formula & theory & remark & result \\
\hline
amorphous Hf53Y33Zr14 oxide & r2SCAN with HSE06's shift & a learned potential made the glass & calculated Eg (Tauc) 5.427 eV; RI at 633 nm 2.065 \\
Zr16.9Si7.4Hf6.8La2.7O66.2 glass & r2SCAN with HSE06's shift & a learned potential made the glass & calculated Eg (Tauc) 5.335 eV; RI at 633 nm 2.025 \\
antimony-phosphorus-selenium glass (50 at.% Sb, 11 at.% P and 39 at.% Se) & r2SCAN with HSE06's shift & a learned potential made the glass; this method failed a lab check: Tauc gap, between like materials & calculated Eg (Tauc) 0.606 eV \\
In22.4Sn13.1Ga1.9O62.6 glass & r2SCAN with HSE06's shift & a learned potential made the glass & calculated Eg (Tauc) 2.138 eV; RI at 633 nm 2.103 \\
B20.2Al8.3Si6.3Ca4.8O60.3 glass & r2SCAN with HSE06's shift & a learned potential made the glass & calculated Eg (Tauc) 7.113 eV; RI at 633 nm 1.535 \\
amorphous Hf68Te32 oxide & r2SCAN with HSE06's shift & a learned potential made the glass & calculated Eg (Tauc) 4.147 eV; RI at 633 nm 2.059 \\
germanium-arsenic-tellurium glass (40 at.% Ge, 27 at.% As and 33 at.% Te) & r2SCAN with HSE06's shift & a learned potential made the glass; this method failed a lab check: Tauc gap, between like materials & calculated Eg (Tauc) 0.441 eV \\
amorphous Ti53Hf38Nb9 oxide & r2SCAN with HSE06's shift & a learned potential made the glass & calculated Eg (Tauc) 4.123 eV; RI at 633 nm 2.275 \\